Computed values

We ran r2SCAN on Cl$_4$HgLi$_2$ (Fd-3m, no. 227) and found that its magnetic moment per formula unit is 0.00 μB.

We ran r2SCAN on HeHf$_2$Lu$_2$O$_7$ (Fd-3m, no. 227) and found that its magnetic moment per formula unit is 0.00 μB.

We ran r2SCAN on O$_6$OsRb$_2$Tl$_3$ (C2/m, no. 12) and found that its magnetic moment is 1.00 μB/formula unit.

When Au2V2O7 (P-1) is calculated with r2SCAN+U, the total magnetic moment is 0.00 μB per formula unit.

When Mg$_4$O$_5$Zn (Immm, no. 71) is calculated with HSE06, the net moment per formula unit is 0.00 μB.

We ran r2SCAN+U on Co3TeO6 (R3) (remark: the magnetic order is undecided) and found that its net moment is 0.00 μB per formula unit.

When Cd$_2$FP (I4$_1$/amd, no. 141) is calculated with r2SCAN+rVV10, the net magnetic moment is 0.00 μB/formula unit.

We ran revPBE on Co4Nb2O9 (P-3c1) (remark: in its own antiferromagnetic order) and found that its net magnetic moment is 0.00 μB per formula unit.